With r2SCAN meta-GGA, we obtain for Ca3Au4Sb2 in C2/m a plasma energy ħω_p of 3.43 eV, an RMS Fermi velocity of 7.01 ×10⁵ m/s, an electrical resistivity times electron MFP of 31.1 ×10⁻¹⁶ Ω m², a minimum unscreened plasma frequency of 0.85 eV, an ωp,max of 4.46 eV and a resistivity scaling figure of merit ρλ for the best axis of 19.2 ×10⁻¹⁶ Ω m².

With r²SCAN+U, we obtain for RbLaPuCl6 in P-31c a spontaneous magnetization of 0.21 T.

Calculations on Pt₂Bi₃Sb in No. 4 with r²SCAN+rVV10 yield a resistivity–mean free path product along the worst axis of 39.6 ×10⁻¹⁶ Ω m².

With r2SCAN meta-GGA, we obtain for Cd₂OS in No. 8 a stiffness coefficient c46 of 5.1 GPa.

Calculations on ZnAs (zinc monoarsenide) in No. 61 with r²SCAN + SOC (remark: The undoped crystal's own electrons and holes change the coefficient by 10 μV/K or more up to 10¹⁸ per cm³ at 600 K and up to 10¹⁹ at 900 K, and the second set's often at heavier doping and lower temperature too. Those values hang on the gap, and on giving electrons and holes the same relaxation time. r2SCAN usually makes a gap too narrow. HSE06 gives these bands a gap of 0.90 eV) yield an intrinsic c-axis conductivity normalised by the relaxation time τ at 300 K of 2.6e-05 ×10¹⁸ per Ω m s, an intrinsic c-axis conductivity normalised by the relaxation time τ at 600 K of 0.026 ×10¹⁸ per Ω m s and an intrinsic c-axis conductivity normalised by the relaxation time τ at 900 K of 0.33 ×10¹⁸ per Ω m s.

Calculations on Tl₂Ag₇Zn₁₆Al₇Te₃₂ in No. 35 (NSP calculation) with HSEsol yield a volume per atom of 29.5 A^3/atom.

With DFT (PBEsol), we obtain for ordered CuAlSe₀.₅S₀.₅Te in No. 5 (under uniaxial strain of +3% in the [010] direction) a total energy per atom referenced to zero strain of 3.057 meV/atom and a longitudinal stress in uniaxial tension (+) or compression (−) of 1.459 GPa.

With r²SCAN with HSE06 band edges, we obtain for tin substituting for indium (SnIn) in CaIn₂S₄ (calcium indium sulfide) in No. 66 a ZPL (h⁺ capture at q = 0) of 2.20 eV, a dFC (hole capture, initial charge state 0) of 0.83 eV, an avg. phonon energy (h⁺ capture at q = 0) of 27 meV, a lower limit on the Huang–Rhys factor for hole capture by a center of charge 0 of 30.6, a classical NMP hole-capture barrier (initial charge state 0) of 0.57 eV and an emission peak energy for radiative hole capture in charge state 0 of 1.37 eV.

With DFT (PBEsol), we obtain for Ba₂AuAs in No. 160 a lowest ω_opt(Γ) (< 0 if imaginary) of 51.84 cm^-1.

With r2SCAN meta-GGA, we obtain for Ba₃ZnGa₂ in No. 65 a volume per atom of 33.9 A^3/atom.

Calculations on HRhS₂ in No. 31 (-1% (010) biaxial strain) with BEEF-vdW yield a lowest ω_opt(Γ) (< 0 if imaginary) of 84.27 cm^-1.

Calculations on ordered InTe₀.₅S₂.₅ in No. 1 with r²SCAN+rVV10 yield a compression modulus of 22 GPa.

With DFT-LDA, we obtain for AgBC₄N₄ (silver tetracyanoborate) in No. 215 (-0.8% (001) biaxial strain) a volume per atom of 17.9 A^3/atom.

With MACE-MPA-0 (machine-learned potential), we obtain for YTi₂Al₄ in No. 139 a lowest ω_opt(Γ) (< 0 if imaginary) of 111.4 cm^-1.

With r²SCAN+rVV10, we obtain for the AuCu3-type TmIn₃(100)/orthorhombic SrCO₃(101) interface (remark: this method failed a lab check: work of separation) a work of separation W_sep of 0.65 J m-2.

Calculations on Lu on Cd2SeTe(110) with r²SCAN with HSE06 band edges (remark: this method failed a lab check: a barrier's change between two contacts on one III–V crystal; this method failed a lab check: a barrier's change between two nitrides or other such compounds on Si or Ge) yield an electron Schottky barrier of -0.34 eV and a hole Schottky barrier of 1.44 eV.